* FeSi2P4 [Pnnm]: r²SCAN+rVV10 volume 16 Å³/atom